Co2HfSi2 (I4/mmm) (under an applied pressure of 4 GPa) was studied in GGA-PBEsol, where its computed VBM–CBM gap equals 0.00 eV. Zn16Ge15BiSb31Po (P1) was studied in HSEsol, where its computed VBM–CBM gap equals 0.62 eV. KNa2POS3 (Cm) was studied in r²SCAN, where its computed VBM–CBM gap equals 3.63 eV. WMo3Se8 (P-6m2) was studied in GW (G₀W₀@r2SCAN), where its computed VBM–CBM gap equals 1.30 eV.